Calculated properties

InAl4GaN6 (Cm) by PBEsol -> Vickers hardness (empirical model) 15.66 GPa, longitudinal acoustic velocity (polycrystalline average) 8.406 km/s, polycrystalline transverse sound velocity 4.747 km/s, elastic Debye temperature θD 700.0 K